crystal & symmetry & method & Curie Weiss temperature [K] \\
\hline
AgBa₃Si₂O₈ & C2/m & r2SCAN & -39 \\